DFT results

r2SCAN meta-GGA run on NiRh4Zn2Ge (space group P4/mmm) finished: saturation magnetic polarisation Js = 0.25 T, degree of spin polarisation at the Fermi energy = -33 %
r2SCAN meta-GGA run on Sc₁₁Ir₄In₉ (space group No. 65) finished: saturation magnetic polarisation Js = 0.017 T, degree of spin polarisation at the Fermi energy = 0.0 %